Computed values

formula & symmetry & theory & result \\
\hline
B82-Zr$_2$Al & - & DFT-PBEsol & density of states within about 0.4 eV of the Fermi level 0.951 states/eV per atom \\
CaInMoF₆ & #163 & r²SCAN+U & net magnetic moment 0.33 μB/atom \\